We ran PBE on fcc copper and found that its cell volume is 48.28 Å³ and its number of atoms in the cell is 4.